Computed values

Crystal  Space group  System  Functional  Remark  Result  measured
LaRu3Ga2  P6/mmm  -  r2SCAN  -  on-site magnetic moment m_La -0.11 μ_B; on-site magnetic moment m_Ru 0.86 μ_B  -
Mg3Rh4Ga  R-3m  -  r2SCAN  metallic, and in good metals electrons carry most of the heat  B/G 1.95; longitudinal sound velocity 5.57 km s⁻¹; transverse sound velocity 3.07 km s⁻¹; average sound speed v_avg 3.42 km s⁻¹; θ_D 420 K; κ_min 1.1 W/(m K)  -
actinium oxyfluoride (AcOF)  R-3m  -  r2SCAN  -  2p orbital population per F atom (occupied states) 5.5; normalized first moment of the occupied F 2p projected density of states about the VBM -4.03 eV  -
BiCrSe2  R-3m  -  r2SCAN+rVV10  -  minimum chromium–selenium bond distance d_min 2.51 Å; minimum bismuth–selenium bond distance d_min 2.90 Å  -
AgScSe2  R3m  -  r2SCAN  -  effective mass of electrons 0.72 m_0  -
NiAs-type chromium(II) telluride  P6_3/mmc  -  r2SCAN  -  rms vibrational amplitude of chromium in the c direction at 298 K 0.105 Å; root mean square atomic displacement (Cr, ⊥ c, 298 K) 0.118 Å; rms vibrational amplitude of tellurium in the c direction at 298 K 0.108 Å; root mean square atomic displacement (Te, ⊥ c, 298 K) 0.103 Å  -
diarsenic triselenide (As2Se3)  P-3m1  at 2 GPa  rev-vdW-DF2  -  softest optical mode frequency at q = 0 (negative if unstable) 70.40 1/cm  -
Pb4Sn3S6Se  Cm  +1% uniaxial strain along [010]  HSE06  -  theoretical direct band gap 0.461 eV; total energy per atom referenced to zero strain 0.459 meV/atom; uniaxial tensile stress (negative in compression) 0.590 GPa  -
TiMnC  P-62m  -  r2SCAN  -  magnetic moment per atom 0.0 Bohr magnetons per atom  -
Na2CaNpO4  P2/m  -  r2SCAN+U  -  volume 14 Å3/atom  -
La2Pd6SiB  R-3m  -  r2SCAN  -  absorption cross section per unit volume of a small sphere in water from 400 to 700 nm 19 μm²/μm³; absorption cross section per unit volume of a small sphere in water from 700 to 1350 nm 7.0 μm²/μm³  -
Nb4GaC3  P6_3/mmc  -  r2SCAN+rVV10  -  volume 13 Å3/atom  -
CuAl6  I4/mmm  (001) biaxial strain, ε = -0.75%  r2SCAN  -  strain perpendicular to the (001) plane 0.906 %  -
CuNiZrTe3  C2/m  -  r2SCAN  -  electronic density of states at the Fermi level N(E_F) 0.41 per eV per atom  -
Ti6C3O2N  C2/m  -  r2SCAN  -  unscreened intraband plasma energy 4.32 eV; lowest of the three principal unscreened plasma energies 3.17 eV; lowest plasmon excitation energy 12.06 eV; LSPR quality factor −ε′/ε″ (λ = 633 nm) 0.68; solar absorptance α_s (opaque) 42 %; visible transmittance T_vis at a film thickness of 10 nm 58 %  -
Au6As2O6SeS  R3  -  HSE06  -  theoretical band gap E_g 2.0 eV  -
Zn3(AsO4)2·8H2O  C2/m  electrons  r2SCAN + SOC  -  maximum PF/τ at 300 K 2.8 ×10¹⁰ W/(m K² s); maximum PF/τ at 600 K 7.6 ×10¹⁰ W/(m K² s); maximum PF/τ at 900 K 14 ×10¹⁰ W/(m K² s)  -
Sc6Co5Cu  Immm  -  r2SCAN + SOC  -  net spin magnetization 0.13 T  -
Ca2GeTe3  Immm  -  HSE06  -  optical dielectric constant 10.9; real part of the refractive index 3.30; optical anisotropy Δn 0.865; below-bandgap Fresnel reflectance 0.286; electronic polarisability 33.3 Å³ per formula unit  -
MnAl2Se3S  P1  at 600 K  r2SCAN  -  phonon frequency below which 50% of the heat is carried for a grain size of 100 nm 48 1/cm; phonon frequency below which 90% of the heat is carried for a grain size of 100 nm 107 1/cm  -
Cs2CdGeTe4  C2  -  HSE06  -  theoretical band gap E_g 1.6 eV  -
Ir6Zn3Al2Ga  Immm  [001]–[010] shear strain: +1.2%  r2SCAN  -  softest optical mode frequency at q = 0 (negative if unstable) 85.00 1/cm  -
VOsPt2  P4/mmm  -  PET-OMat-S (machine-learned potential)  without LO-TO splitting  highest optical phonon frequency at Γ 200 1/cm  -
F-43m AlAs(110) on I-42d CuGaSe2(101), fit 2  -  -  r2SCAN+rVV10  -  work of interfacial separation 0.678 J m-2; minimum interfacial distance 2.39 Å; interface dipole -0.215 eV  -
PbInPuBr6  P-31c  -  r2SCAN+U  -  abs(m_spin) on Pu (SOC) 4.65 μ_B; total spin moment (SOC included) 4.86 μB per formula unit  -
orthorhombic LaFeO3  Pnma  (001) surface, ending in 2 O over O  r2SCAN+U  -  local magnetic moment of the topmost Fe atoms 3.78 μ_B  -
Ta3TiCr2Pt2  I4mm  -  HSE06  -  theoretical band gap E_g 0.0 eV  -
luzonite-type InGa3P4  -  Ni substitutional on Ga (Ni_{Ga})  r2SCAN with HSE06 band edges  -  0–0 transition energy for hole capture starting from charge state -2 1.51 eV; structural relaxation energy after a defect of charge -2 captures a hole 0.20 eV; average phonon energy for hole capture in charge state -2 26 meV; HR factor S, lower limit (h⁺ capture, charge state -2) 7.6; classical activation barrier to radiationless hole capture at a centre of charge -2 2.15 eV; PL peak position for radiative hole capture by the -2 charge state 1.31 eV  -
RaCuOsO5  C2/c  -  r2SCAN+U  -  average Bader volume of Ra 25.6 Å^3; average Bader volume of Cu 13.1 Å^3; average Bader volume of Os 9.6 Å^3; average Bader volume of O 13.0 Å^3  -
Pd2MnSn  Fm-3m  -  optB86b-vdW  -  magnetic moment per atom 1.0 Bohr magnetons per atom  saturation moment per atom = 1.06 μB (L21, spontaneous magnetisation at 4.2 or 5 K)
Mg2HfTiRh4  P4/mmm  -  r2SCAN  -  unscreened intraband plasma energy 2.57 eV; lowest of the three principal unscreened plasma energies 2.52 eV; lowest plasmon excitation energy 13.15 eV; LSPR quality factor −ε′/ε″ (λ = 633 nm) 0.25; solar absorptance α_s (opaque) 42 %; visible transmittance T_vis at a film thickness of 10 nm 37 %  -
amorphous Al3O3N  -  H on O's site, mean over sites  HSE06  this method missed its lab check in oxides; a learned potential made the glass; only 1 of 6 sites gave a value  vertical charge transition level above the VBM, charge -1 to 0 1.50 eV; E_CBM − ε_vert(-1→0) 3.17 eV  -